DFT results

Calculations on BaCa4Cd (space group P4/mmm) with r2SCAN meta-GGA yield a cell volume V of 246.4 Å³ and a number of formula units Z of 1.